Calculated properties

Compound & Space group & System & Theory & Remark & Result \\
\hline
CrAu$_{3}$ & No. 194 & parallel spins & DFT-PBEsol & - & lattice constant a 5.681 angstrom; c lattice constant 4.709 angstrom; crystallographic density D$_{x}$ 16.22 g/cm³; average nearest-neighbor distance ⟨d$_{NN}$⟩ 2.819 angstrom \\
TeSe$_{2}$ & No. 166 & valence-band holes & r2SCAN + SOC & The undoped crystal's own electrons and holes change the coefficient by 10 μV/K or more up to 10¹⁹ per cm³ at 300 K, up to 10²⁰ at 600 K and up to 10²⁰ at 900 K, and the second set's often at heavier doping and lower temperature too. Those values, of which some even have their sign reversed, hang on the gap, and on giving electrons and holes the same relaxation time. r2SCAN usually makes a gap too narrow. HSE06 gives these bands a gap of 0.32 eV & absolute Seebeck coefficient S(T = 600 K) at doping level N = 1e+18 cm⁻³ -39 μV K⁻¹; absolute Seebeck coefficient S(T = 600 K) at doping level N = 1e+19 cm⁻³ 103 μV K⁻¹; absolute Seebeck coefficient S(T = 600 K) at doping level N = 1e+20 cm⁻³ 247 μV K⁻¹; absolute Seebeck coefficient S(T = 600 K) at doping level N = 1e+21 cm⁻³ 88 μV K⁻¹ \\
LiSrGaN$_{2}$ & No. 12 & - & DFT (r2SCAN) & - & static relative permittivity 20.0 \\
Nb$_{4}$VB$_{6}$ & No. 65 & - & DFT (r2SCAN) & - & ε′(633 nm) 1.7; imaginary part of the dielectric constant at a wavelength of 633 nm 21 \\
Sc3Ir2In3 & P-62m & - & DFT (r2SCAN) & - & ρλ along the worst axis 15.2 ×10⁻¹⁶ Ω m² \\
RuAu$_{3}$ & No. 65 & constrained to the RuRh$_{3}$ lattice & DFT (r2SCAN) & - & lowest zone-center optical phonon frequency (negative if imaginary) 92.88 1/cm; λ$_{e}$-ph 0.305; electron MFP at 300 K 10.12 nm \\
monoclinic HfO2 & P21/c & Lu on Hf's site next to N on O's site & hybrid DFT (HSE06) & the host may rearrange around Lu_Hf–N_O(+5); Lu_Hf–N_O(+5) may not be converged; shallow levels aren't counted & maximum stable defect charge q 5 e \\
Mg2CuAu9 & P4/mmm & - & DFT (r2SCAN) & - & wavelength of the reflectance dip 510 nm; reflectance at the local minimum of the reflection spectrum 46 % \\
orthorhombic tungsten(VI) oxide & No. 60 & interstitial Cu, in the growth limit that most favours this defect & r2SCAN with HSE06 band edges & further charges may be stable & formation energy ΔE$_{f}$ with the Fermi level at the center of the bandgap -1.48 eV \\
TlS$_{2}$IO$_{8}$ & No. 12 & - & DFT (r2SCAN) & - & hole effective mass along [010] 2.2 mₑ; hole effective mass at 3° from the c axis 6.9 mₑ \\
Mg2PdAu & P4/mmm & - & DFT (r2SCAN) & - & incompressibility 98 GPa \\
Y$_{3}$Pd$_{2}$Si$_{3}$ & No. 63 & valence-band holes & r2SCAN + SOC & The undoped crystal's own electrons and holes change the coefficient by 10 μV/K or more up to 10²¹ per cm³ at 300 K, up to 10²¹ at 600 K and up to 10²¹ at 900 K, and the second set's often at heavier doping and lower temperature too. Those values hang on the overlap, and on giving electrons and holes the same relaxation time. HSE06 gives these bands no gap & peak thermoelectric power factor per relaxation time at 600 K 1.4 ×10¹⁰ W/(m K² s) \\